Calculated properties

V₃SiC (space group #63) by r2SCAN -> isobaric heat capacity at 300 K 100.5 J/(mol K), specific heat capacity at 300 K 0.520 J/g·K, electronic specific heat Cel 2.0 J/(mol K)